Calculated properties

When Al₂Zn₃Te₆ in Pmm2, #25 is calculated with HSEsol, the volume of the conventional unit cell is 324.7 Å³, the number of atoms in the cell is 11 and the volume per atom is 29.52 Å³.

When HfSnO4 in P21212 is calculated with DFT (PBEsol), the volume of the conventional unit cell (Z = 2) is 143.6 Å³.

We ran DFT (LDA) on AlMg₃Co₆Si₂ in Immm, #71 and found that its volume of the unit cell (24 atoms) is 267.7 Å³ and its volume per atom is 11.16 Å³.

We ran r2SCAN+rVV10 on RbCsSiTe₃ in C2/m, #12 and found that its unit cell volume is 1006 Å³, its number of atoms in the cell is 24 and its volume per atom is 41.92 Å³.

We ran PBEsol+D3 on zinc-blende AlP in F4̄3m, #216 and found that its volume of the conventional unit cell is 163.4 Å³ and its number of atoms in the cell is 8.

We ran SevenNet-0 (machine-learned potential) on Ir₂EuGe₂ in I4/mmm, #139 and found that its volume of the conventional unit cell is 188.8 Å³ and its number of atoms in the cell is 10.

We ran DFT (PBE) on TlTiAsSe5 in P-1 and found that its conventional cell volume is 494.4 Å³, its number of formula units Z is 2 and its volume per atom is 30.90 Å³.

When NbTa₂TiO₈ in Cmmm, #65 is calculated with PET-OMat-S (machine-learned potential), the unit cell volume is 284.2 Å³, the number of formula units Z is 2 and the volume per atom is 11.84 Å³.

We ran DFT (PBEsol) on SnAuAs in R3m, #160 and found that its cell volume V (hexagonal axes, 9 atoms) is 260.3 Å³.

When Al₂Rb₂Se₃S in Pm, #6 is calculated with DFT (PBEsol), the unit cell volume is 269.0 Å³, the number of formula units Z is 1 and the volume per atom is 33.62 Å³.

When galena (PbS) is calculated with DFT (r2SCAN), the cell volume is 212.6 Å³ and the number of formula units Z is 4.

When VCrO₅ in P4/n, #85 is calculated with r2SCAN+U, the conventional cell volume is 170.5 Å³, the number of atoms in the cell is 14 and the volume per atom is 12.18 Å³.